Calculated properties

| Crystal | Space group | Method | Result |
|---|---|---|---|
| Nb2TiVO8 | Cmm2, no. 35 | DFT-PBEsol | conventional cell volume (Z = 2) 262.7 Å³; volume per atom 10.95 Å³ |
| palladium(IV) oxide | P6_3mc, no. 186 | DFT-r2SCAN | conventional cell volume (6 atoms) 71.04 Å³; volume per atom 11.84 Å³ |
| tetradymite-type Sb2Te2Se | - | DFT-PBE | conventional cell volume (hexagonal axes, Z = 3) 494.7 Å³; volume per atom 32.98 Å³ |
| InGa2PSb2 | I-4m2 | PET-OMat-S (machine-learned potential) | conventional cell volume 345.0 Å³; number of formula units Z 2 |
| Pt4Se3SO16 | Imm2 | DFT-r2SCAN | conventional cell volume 572.9 Å³; number of atoms in the cell 48 |
| thallous borohydride | Pnma, no. 62 | DFT-r2SCAN | conventional cell volume (Z = 4) 309.8 Å³ |
| TiNbCo2Cu | Pmc21 | DFT-r2SCAN | conventional cell volume 134.3 Å³; number of atoms in the cell 10 |
| Zr2Ti2PbSb | I4mm | DFT-PBEsol | conventional cell volume (12 atoms) 245.9 Å³ |